Computed values

compound, symmetry, system, theory, surface formation energy [J m-2]
(100)-oriented Zn2CdSeTe2 surface, No. 119, slab thickness = 8.6 Å, r2SCAN, 0.28